r2SCAN+rVV10 predicts that Mo3Te5 (Cm) has a unit-cell volume (96 atoms) of 2472 Å³ and a volume per atom of 25.75 Å³.